Computed values

GaAl2Co2Ir [I4/mmm]
functional: HSE03
remark: doubtful
formation energy referenced to the P4/mmm phases of IrCo2Al3 and IrCo2Ga3: 12.29 meV atom⁻¹